crystal & symmetry & theory & result \\
\hline
Sc₂HfNi₄Ge₄ (scandium hafnium nickel germanide) & Immm & DFT-r2SCAN & 3d-projected electron count per Sc site in the occupied bands 1.9; centroid of the occupied Sc 3d PDOS (EF = 0) -2.32 eV; 5d-projected electron count per Hf site in the occupied bands 3.1; centroid of the occupied Hf 5d PDOS (EF = 0) -2.63 eV; 3d-projected electron count per Ni site in the occupied bands 8.9; centroid of the occupied Ni 3d PDOS (EF = 0) -2.11 eV \\
AgPdF₆ (silver palladium fluoride) & P1̄ & r²SCAN and HSE06 & ν of the strongest IR band 559 1/cm; intensity of the strongest IR band 628 km/mol; total infrared intensity 2020 km/mol; wavenumber of the highest-lying longitudinal polar phonon 647 1/cm \\